Computed values

With r2SCAN+rVV10, we obtain for rhombohedral Tb7MnI12 (terbium manganese iodide) in R-3, No. 148 a C15 of -1.0 GPa.
Calculations on orthorhombic Ca-Rh-In compound CaRhIn in Pnma, No. 62 with r2SCAN meta-GGA yield a C11 of 105 GPa, a C12 of 53.0 GPa, a C13 of 57.0 GPa, a C22 of 96.8 GPa, a C23 of 82.2 GPa and a C33 of 125 GPa.
Calculations on monoclinic BNiSe3 in C2/m, No. 12 with r2SCAN+rVV10 yield a C11 of 189 GPa, a C12 of 52.7 GPa, a C13 of 15.4 GPa, a C22 of 187 GPa, a C23 of 14.8 GPa and a C33 of 37.2 GPa.
Calculations on tetragonal Sc2AlGe2 (scandium aluminum germanide) in P4/mbm, No. 127 with r2SCAN meta-GGA yield a C11 of 164 GPa, a C12 of 74.0 GPa, a C13 of 62.2 GPa, a C33 of 168 GPa, a C44 of 87.0 GPa and a C66 of 56.4 GPa.
With r2SCAN meta-GGA, we obtain for tetragonal V-Pt-Zn compound V2Pt9Zn in P4/mmm, No. 123 a C11 of 361 GPa, a C12 of 195 GPa, a C13 of 195 GPa, a C33 of 353 GPa, a C44 of 117 GPa and a C66 of 125 GPa.
Calculations on orthorhombic AsRhSe in Pca21, No. 29 with r2SCAN meta-GGA yield a C11 of 304 GPa, a C12 of 61.8 GPa, a C13 of 62.6 GPa, a C22 of 296 GPa, a C23 of 59.8 GPa and a C33 of 307 GPa.
With r2SCAN meta-GGA, we obtain for Pt3Zn2Al in Cmmm a C11 of 292 GPa, a C12 of 165 GPa, a C13 of 156 GPa, a C22 of 291 GPa, a C23 of 154 GPa and a C33 of 264 GPa.
Calculations on tetragonal Ni2B (nickel boride) in I4/mcm, No. 140 with r2SCAN meta-GGA yield a C11 of 449 GPa, a C12 of 230 GPa, a C13 of 186 GPa, a C33 of 404 GPa, a C44 of 97.4 GPa and a C66 of 148 GPa.
Calculations on orthorhombic Y-Sc-Sn compound Y5Sc5Sn6 in Amm2, No. 38 with r2SCAN meta-GGA yield a C44 of 52.6 GPa, a C55 of 47.0 GPa and a C66 of 46.6 GPa.
Calculations on monoclinic Ir2B3 (iridium boride) in C2/m, No. 12 with r2SCAN meta-GGA yield a C11 of 407 GPa, a C12 of 154 GPa, a C13 of 174 GPa, a C22 of 343 GPa, a C23 of 223 GPa and a C33 of 334 GPa.
With r2SCAN+rVV10, we obtain for monoclinic Br2ClNbO in C2, No. 5 a C11 of 24.9 GPa, a C12 of 6.9 GPa, a C13 of 4.6 GPa, a C22 of 86.3 GPa, a C23 of 10.4 GPa and a C33 of 35.7 GPa.
With r2SCAN+U, we obtain for monoclinic Ni3O8Te in P2, No. 3 a C44 of 85.9 GPa, a C55 of 77.3 GPa, a C66 of 101 GPa, a C15 of -19.4 GPa, a C25 of -6.7 GPa and a C35 of 1.1 GPa.
Calculations on Zn3Al in C2/m with r2SCAN meta-GGA yield a C11 of 121 GPa, a C12 of 90.5 GPa, a C13 of 72.9 GPa, a C22 of 94.3 GPa, a C23 of 59.6 GPa and a C33 of 132 GPa.
Calculations on orthorhombic B2O6PbZn2 in Pccn, No. 56 with r2SCAN meta-GGA yield a C44 of 7.9 GPa, a C55 of 20.8 GPa and a C66 of 31.5 GPa.
With r2SCAN+rVV10, we obtain for monoclinic H7NO8P2Zn in P21/c, No. 14 a C46 of 6.9 GPa.
With r2SCAN meta-GGA, we obtain for triclinic SrCu2GaF8 (strontium copper gallium fluoride) in P-1, No. 2 a C45 of -5.5 GPa, a C46 of -4.0 GPa and a C56 of -9.0 GPa.
Calculations on cubic La-Pd-Zn compound La4Pd12Zn in Im-3m, No. 229 with r2SCAN meta-GGA yield a C11 of 171 GPa, a C12 of 94.1 GPa and a C44 of 30.7 GPa.
With r2SCAN meta-GGA, we obtain for cubic Ca-Y-Rh-Pd compound CaYRhPd in F-43m, No. 216 a C11 of 115 GPa, a C12 of 74.5 GPa and a C44 of 31.3 GPa.
With r2SCAN+rVV10, we obtain for BaP2S6 in C2/c (remark: elastically unstable) a C44 of 1.8 GPa, a C55 of 9.7 GPa, a C66 of 14.2 GPa, a C15 of -1.1 GPa, a C25 of -3.1 GPa and a C35 of -7.7 GPa.
With r2SCAN meta-GGA, we obtain for monoclinic CdCl2Cs2O6V2 in Cm, No. 8 a C11 of 46.9 GPa, a C12 of 11.6 GPa, a C13 of 12.6 GPa, a C22 of 63.9 GPa, a C23 of 18.4 GPa and a C33 of 29.4 GPa.
With r2SCAN meta-GGA, we obtain for Sr2RhPtAl4 in Amm2 a C11 of 124 GPa, a C12 of 58.5 GPa, a C13 of 33.5 GPa, a C22 of 153 GPa, a C23 of 22.4 GPa and a C33 of 83.2 GPa.
With r2SCAN+U, we obtain for orthorhombic AgMnPdO4 (silver manganese palladium oxide) in Imma, No. 74 a C44 of 48.2 GPa, a C55 of 20.0 GPa and a C66 of 14.3 GPa.
Calculations on β-Nb2C in P-31m with r2SCAN meta-GGA yield a C11 of 418 GPa, a C12 of 176 GPa, a C13 of 156 GPa, a C33 of 442 GPa, a C44 of 125 GPa and a C15 of -17.7 GPa.
With r2SCAN+rVV10, we obtain for monoclinic CoNbTe2 (cobalt niobium telluride) in P21/c, No. 14 a C44 of 21.6 GPa, a C55 of 33.0 GPa, a C66 of 8.6 GPa, a C15 of -11.8 GPa, a C25 of -11.4 GPa and a C35 of -31.5 GPa.